{"compound": "Ti2VTe4", "space_group": "Cm", "method": "DFT-r2SCAN", "volume of the conventional unit cell [Å³]": 352.7, "number of atoms in the cell": 14}
{"compound": "Al₂Ca₃O₆", "space_group": "I4/mmm, no. 139", "method": "DFT-r2SCAN", "unit cell volume [Å³]": 252.3, "number of formula units Z": 2}
{"compound": "HgCd₄SeTe₄", "space_group": "Cm, no. 8", "method": "DFT-r2SCAN", "cell volume V (20 atoms) [Å³]": 679.3}
{"compound": "B1 AgCl", "method": "optB86b-vdW", "cell volume V [Å³]": 168.2, "number of formula units Z": 4, "volume per atom [Å³]": 21.03}
{"compound": "Cu₃W", "space_group": "P6₃/mmc, no. 194", "method": "DFT-PBEsol", "volume of the unit cell (Z = 2) [Å³]": 99.68}
{"compound": "SnFe", "space_group": "P6/mmm, no. 191", "method": "DFT (LDA)", "volume of the unit cell [Å³]": 98.64, "number of atoms in the cell": 6}
{"compound": "fct PtFe", "method": "MEAM (force field)", "volume of the unit cell [Å³]": 26.67, "number of formula units Z": 1}
{"compound": "Zn₄P₆S₁₈", "space_group": "C2/m, no. 12", "method": "HSE06+D3", "cell volume (Z = 2) [Å³]": 1205}
{"compound": "Pd₁₆S₇", "space_group": "I4̄3m, no. 217", "method": "DFT-r2SCAN", "volume of the unit cell (46 atoms) [Å³]": 734.2}
{"compound": "Dy₂S₃", "space_group": "Pnma, no. 62", "method": "DFT-PBE", "cell volume V [Å³]": 432.4, "number of formula units Z": 4}
{"compound": "AlGaHf₄C₂", "space_group": "P6̄m2, no. 187", "method": "DFT-r2SCAN", "cell volume V [Å³]": 131.0, "number of formula units Z": 1}
{"compound": "Sc₂CI₂", "space_group": "P3̄m1, no. 164", "method": "r2SCAN+D3(BJ)", "unit cell volume [Å³]": 115.7, "number of atoms in the cell": 5, "volume per atom [Å³]": 23.14}
{"compound": "AlGa₂InP₄", "space_group": "P4̄2m, no. 111", "method": "MACE-MPA-0 (machine-learned potential)", "unit cell volume [Å³]": 178.5, "number of formula units Z": 1, "volume per atom [Å³]": 22.31}
{"compound": "VScGe₂", "space_group": "Pmn2₁, no. 31", "method": "DFT-PBE", "cell volume V (8 atoms) [Å³]": 134.3}
{"compound": "Ta₂Sn₄Zn₅O₁₈", "space_group": "R3̄, no. 148", "method": "r2SCANh", "volume of the conventional unit cell (hexagonal axes, Z = 3) [Å³]": 985.7}
{"compound": "Co₁₇YSm", "space_group": "R3m, no. 160", "method": "DFT-PBE", "volume of the unit cell (hexagonal axes) [Å³]": 725.0, "number of formula units Z": 3}
{"compound": "Al₄MgGeN₆", "space_group": "Pmn2₁, no. 31", "method": "DFT-r2SCAN", "cell volume (Z = 4) [Å³]": 519.4}
{"compound": "Pt₂MoW", "space_group": "Pmmm, no. 47", "method": "PET-OMat-S (machine-learned potential)", "cell volume V (4 atoms) [Å³]": 61.88}
{"compound": "Ga5InN6", "space_group": "Cm", "method": "DFT-PBEsol", "unit cell volume (Z = 2) [Å³]": 287.9}
{"compound": "SbCH₂Cl₃", "space_group": "P2₁/m, no. 11", "method": "r2SCAN+D4", "volume of the unit cell [Å³]": 285.6, "number of atoms in the cell": 14}
{"compound": "Am₂O₂BrCl", "space_group": "P4mm, no. 99", "method": "DFT-PBEsol", "conventional cell volume [Å³]": 109.4, "number of formula units Z": 1}
{"compound": "Sn₇Ge₄Si", "space_group": "P3m1, no. 156", "method": "PET-OMat-S (machine-learned potential)", "volume of the conventional unit cell (12 atoms) [Å³]": 370.2}
{"compound": "La4GaTe3", "space_group": "Cmmm", "method": "r2SCAN+rVV10", "unit cell volume (Z = 2) [Å³]": 533.6}
{"compound": "SbAuNiSn", "space_group": "P3m1, no. 156", "method": "MACE-MPA-0 (machine-learned potential)", "conventional cell volume [Å³]": 82.66, "number of atoms in the cell": 4}